Simulation summary

With r2SCAN meta-GGA, we obtain for Al on Hf's site next to Si on Hf's site in HfZrO4 (space group Pc) (an ordered alloy) (remark: the host may rearrange around Al_Hf–Si_Hf(+2); the host may rearrange around Al_Hf(+1)) an association energy for Al_Hf^+ + Si_Hf^+ → (Al_Hf–Si_Hf)^2+ (positive if bound) of 0.78 eV.

Calculations on a hafnium dopant on an aluminum site paired with a carbon dopant on an aluminum site in corundum (Al2O3) with r2SCAN meta-GGA (remark: C_Al–Hf_Al(-2) has rearranged away from the named sites; the host may rearrange around C_Al(-3)) yield an association energy for C_Al^3- + Hf_Al^+ → (C_Al–Hf_Al)^2- (positive if bound) of 2.35 eV.

Calculations on a niobium dopant on a zirconium site paired with a nitrogen dopant on an oxygen site in monoclinic ZrO2 with r2SCAN meta-GGA (remark: N_O–Nb_Zr(+6) may not be converged) yield an association energy for N_O^5+ + Nb_Zr^+ → (N_O–Nb_Zr)^6+ (positive if bound) of -0.53 eV.

With r2SCAN meta-GGA, we obtain for a titanium dopant on a silicon site paired with a silicon-on-nitrogen antisite in beta-Si3N4 (space group No. 176) an association energy for Si_N^2+ + Ti_Si^0 → (Si_N–Ti_Si)^2+ (positive if bound) of 1.62 eV, an association energy for Si_N^+ + Ti_Si^0 → (Si_N–Ti_Si)^+ (positive if bound) of 0.36 eV, an association energy for Si_N^+ + Ti_Si^- → (Si_N–Ti_Si)^0 (positive if bound) of 1.58 eV and an association energy for Si_N^- + Ti_Si^- → (Si_N–Ti_Si)^2- (positive if bound) of -0.11 eV.

With r2SCAN meta-GGA, we obtain for Al on Si's site next to Pt on Si's site in diamond cubic Si (space group Fd-3m) an association energy for Al_Si^- + Pt_Si^2+ → (Al_Si–Pt_Si)^+ (positive if bound) of 1.12 eV, an association energy for Al_Si^- + Pt_Si^+ → (Al_Si–Pt_Si)^0 (positive if bound) of 0.85 eV and an association energy for Al_Si^- + Pt_Si^0 → (Al_Si–Pt_Si)^- (positive if bound) of 0.60 eV.

Calculations on N on O's site next to a vacancy of O in HfSiO4 (space group I41/amd) with HSE06 hybrid DFT (remark: the host may rearrange around N_O–v_O(+6); N_O–v_O(+6) may not be converged) yield an association energy for N_O^4+ + V_O^2+ → (N_O–V_O)^6+ (positive if bound) of -1.39 eV.

With HSE06 hybrid DFT, we obtain for Ge on Si's site next to Ge on Si's site in 4H-SiC (space group P63mc) an association energy for Ge_Si^0 + Ge_Si^0 → (Ge_Si–Ge_Si)^0 (positive if bound) of -0.03 eV.

Calculations on As on N's site next to interstitial H in wurtzite GaN (space group P63mc) with r2SCAN meta-GGA yield an association energy for As_N^0 + H_i^+ → (As_N–H_i)^+ (positive if bound) of 0.11 eV and an association energy for As_N^0 + H_i^- → (As_N–H_i)^- (positive if bound) of 0.40 eV.

With r2SCAN meta-GGA, we obtain for a hafnium dopant on an yttrium site paired with an aluminum dopant on an yttrium site in cubic Y2O3 an association energy for Al_Y^+ + Hf_Y^+ → (Al_Y–Hf_Y)^2+ (positive if bound) of -0.02 eV, an association energy for Al_Y^0 + Hf_Y^+ → (Al_Y–Hf_Y)^+ (positive if bound) of 0.17 eV, an association energy for Al_Y^0 + Hf_Y^0 → (Al_Y–Hf_Y)^0 (positive if bound) of 0.31 eV and an association energy for Al_Y^- + Hf_Y^0 → (Al_Y–Hf_Y)^- (positive if bound) of 0.08 eV.

Calculations on an oxygen–indium divacancy in bixbyite In2O3 with PBE0 yield an association energy for V_In^3- + V_O^2+ → (V_In–V_O)^- (positive if bound) of 3.12 eV.

Calculations on O on P's site next to Te on P's site in zinc-blende GaP (space group F-43m) with HSE06 hybrid DFT yield an association energy for O_P^+ + Te_P^+ → (O_P–Te_P)^2+ (positive if bound) of -0.16 eV.

With r2SCAN meta-GGA, we obtain for Ag on Zn's site next to Ga on Zn's site in wurtzite ZnO (space group P63mc) an association energy for Ag_Zn^0 + Ga_Zn^+ → (Ag_Zn–Ga_Zn)^+ (positive if bound) of 0.18 eV and an association energy for Ag_Zn^- + Ga_Zn^+ → (Ag_Zn–Ga_Zn)^0 (positive if bound) of 0.54 eV.

Calculations on a tin vacancy paired with a niobium dopant on a tin site in rutile SnO2 with PBE0 (remark: the host may rearrange around Nb_Sn–v_Sn(0); Nb_Sn–v_Sn can rearrange into a lower defect; the host may rearrange around v_Sn(-1); v_Sn can rearrange into a lower defect) yield an association energy for Nb_Sn^+ + V_Sn^- → (Nb_Sn–V_Sn)^0 (positive if bound) of 2.26 eV.

Calculations on an oxygen–hafnium divacancy in monoclinic HfO2 (space group No. 14) with PBE0 (remark: v_Hf(-4) may not be converged) yield an association energy for V_Hf^4- + V_O^2+ → (V_Hf–V_O)^2- (positive if bound) of 3.45 eV and an association energy for V_Hf^4- + V_O^+ → (V_Hf–V_O)^3- (positive if bound) of 1.93 eV.

With HSE06 hybrid DFT, we obtain for a gallium vacancy paired with a titanium dopant on a gallium site in monoclinic Ga2O3 (remark: v_Ga can rearrange into a lower defect) an association energy for EF at the CBM (positive if bound) of 1.00 eV and an association energy for neutral defects (positive if bound) of 2.99 eV.

Calculations on tin at a substitutional site paired with carbon at a substitutional site in Ge with HSE06 hybrid DFT yield an association energy for C_Ge^0 + Sn_Ge^0 → (C_Ge–Sn_Ge)^0 (positive if bound) of 0.32 eV.

With HSE06 hybrid DFT, we obtain for a hafnium dopant on a silicon site paired with a carbon dopant on an oxygen site in alpha-quartz SiO2 (remark: C_O–Hf_Si(+3) has rearranged away from the named sites; C_O–Hf_Si(+3) may not be converged; the host may rearrange around C_O–Hf_Si(+3)) an association energy for C_O^2+ + Hf_Si^0 + h⁺ → (C_O–Hf_Si)^3+ (positive if bound) of 2.06 eV.

With HSE06 hybrid DFT, we obtain for an indium vacancy paired with a silicon dopant on an indium site in InP (remark: Si_In–v_In(+1) can rearrange into a lower defect; the host may rearrange around Si_In–v_In(+1); Si_In–v_In can rearrange into a lower defect; v_In(0) can rearrange into a lower defect; the host may rearrange around v_In(0); v_In can rearrange into a lower defect) an association energy for EF at the VBM (positive if bound) of 0.07 eV.

With HSE06 hybrid DFT, we obtain for a vacancy of N next to interstitial H in Si2N2O (space group Cmc21) (remark: v_N–H_i(0) can rearrange into a lower defect; v_N–H_i can rearrange into a lower defect; v_N can rearrange into a lower defect) an association energy for V_N^- + H_i^+ → (V_N–H_i)^0 (positive if bound) of 2.85 eV.

With PBE0, we obtain for a magnesium dopant on a scandium site paired with a magnesium dopant on a scandium site in bixbyite Sc2O3 (remark: the host may rearrange around Mg_Sc–Mg_Sc(+1); the host may rearrange around Mg_Sc(+1)) an association energy for Mg_Sc^0 + Mg_Sc^+ → (Mg_Sc–Mg_Sc)^+ (positive if bound) of 1.16 eV.

Calculations on a gallium vacancy paired with a tin dopant on an indium site in CuAu-I ordered GaInAs2 (space group No. 115) (long-range-ordered alloy) with HSE06 hybrid DFT (remark: Sn_In–v_Ga can rearrange into a lower defect; v_Ga can rearrange into a lower defect) yield an association energy for EF at the VBM (positive if bound) of 0.28 eV, an association energy for EF at midgap (positive if bound) of 0.59 eV, an association energy for EF at the CBM (positive if bound) of 0.82 eV and an association energy for neutral defects (positive if bound) of 0.91 eV.